DFT results

Rb₂Na₄P₆O₁₈·6H₂O (space group No. 2) | r²SCAN | elastic tensor component C44 17.8 GPa | elastic tensor component C55 15.0 GPa | elastic tensor component C66 16.6 GPa | elastic tensor component C14 -6.0 GPa | elastic tensor component C15 -1.7 GPa | elastic tensor component C16 6.9 GPa